{"compound": "Co5Ge", "space_group": "P2_1/m", "method": "r²SCAN", "conventional cell volume [Å³]": 136.1, "number of atoms in the cell": 12}
{"compound": "SnSi2GeO8", "space_group": "P-1", "method": "rigid-ion Morse (force field)", "conventional cell volume [Å³]": 113.4, "number of atoms in the cell": 12}
{"compound": "BaAc9Ge2S8", "space_group": "P4/nmm", "method": "r²SCAN", "conventional cell volume [Å³]": 1209, "number of atoms in the cell": 40}
{"compound": "V2Pt6B", "space_group": "Fm-3m", "method": "r²SCAN", "conventional cell volume [Å³]": 523.4, "number of atoms in the cell": 36}